When orthorhombic Mg5Cu6Al intermetallic (Immm) is calculated with r2SCAN meta-GGA, the mean Bader charge on magnesium atoms is 1.56 e, the mean Bader charge on copper atoms is -1.51 e and the mean Bader charge on aluminum atoms is 1.25 e.
When Mn7ZnN2 (P4/mmm) is calculated with r2SCAN meta-GGA, the logarithmic volume derivative of the magnetic moment is 0.76 and the modulus of hydrostatic compression is 133 GPa.